Computed values

NaMg2Zr2TaN6 (space group Fddd) | r2SCAN | volume of the unit cell 1085 Å³ | number of formula units Z 8
caesium dichlorobromide (space group R-3m) | HSE06 | volume of the unit cell (hexagonal axes) 424.7 Å³ | number of atoms in the cell 12
ZnSc2Ga2O7 (zinc scandium gallium oxide) (space group P3m1) | r2SCAN | volume of the unit cell 267.6 Å³ | number of atoms in the cell 24
V2CoNi2Si4 (vanadium cobalt nickel silicide) (space group P3m1) | HSE06 (remark: doubtful) | volume of the unit cell 119.5 Å³ | number of atoms in the cell 9
ZrNbTi2Si4 (space group Pmmm) | r2SCAN | volume of the unit cell (8 atoms) 125.8 Å³
AgTiS2 (silver titanium sulfide) (space group R3m) | PBEsol | volume of the unit cell (hexagonal axes) 203.5 Å³ | number of atoms in the cell 12
Ti-Ni-Pt compound TiNi2Pt (space group P4/mmm) | PBEsol | volume of the unit cell 49.98 Å³ | number of atoms in the cell 4
Zr4SiP (space group I422) | r2SCAN | volume of the unit cell 226.7 Å³ | number of formula units Z 2 | volume per atom 18.89 Å³
ordered Sn0.25Si0.75 (space group Fmm2) | MACE-MPA-0 (machine-learned potential) | volume of the unit cell 403.3 Å³ | number of atoms in the cell 16 | volume per atom 25.21 Å³
Sc8C4N (space group C2/m) | r2SCAN | volume of the unit cell (26 atoms) 413.1 Å³
AgRa2ReS6 (space group Fm-3m) | OFR2 | volume of the unit cell (40 atoms) 938.0 Å³
CsSbS2 (space group P21/c) | PBE0 | volume of the unit cell (16 atoms) 552.0 Å³
Ru-Ag-Cu compound Ru3Ag2Cu2 (space group I4mm) | r2SCAN | volume of the unit cell (Z = 2) 197.8 Å³
Sn2WO4 (tin tungsten oxide) (space group Pbcn) | r²SCAN+rVV10 | volume of the unit cell (28 atoms) 423.4 Å³
Ca3As2P (space group P-62m) | HSE06 | volume of the unit cell 307.7 Å³ | number of atoms in the cell 12 | volume per atom 25.64 Å³
CaOBr (space group C2/m) | optB88-vdW | volume of the unit cell (Z = 4) 261.7 Å³
ordered LaIn0.25Al0.75 (space group Amm2) | PBE | volume of the unit cell 440.8 Å³ | number of atoms in the cell 16
Cs3NiO2(O2)2 (space group C2/c) | r²SCAN+U | volume of the unit cell (40 atoms) 952.0 Å³
cadmium metagermanate ilmenite (space group R-3) | r²SCAN+U | volume of the unit cell (hexagonal axes, Z = 6) 339.6 Å³ | volume per atom 11.32 Å³
BaVBiO6 (barium vanadium bismuth oxide) (space group P312) | PBEsol | volume of the unit cell 139.3 Å³ | number of formula units Z 1
Ca2Ti2O5S (space group Amm2) | PBE | volume of the unit cell 287.2 Å³ | number of atoms in the cell 20
Gd-Ta-Os compound Gd2Ta9Os9 (space group I4/m) | r2SCAN | volume of the unit cell 674.4 Å³ | number of formula units Z 2
wurtzite cadmium(II) oxide | HSE06 | volume of the unit cell 65.99 Å³ | number of atoms in the cell 4
SrNbO2 (strontium niobium oxide) (space group I4/mmm) | r2SCAN | volume of the unit cell (Z = 8) 502.7 Å³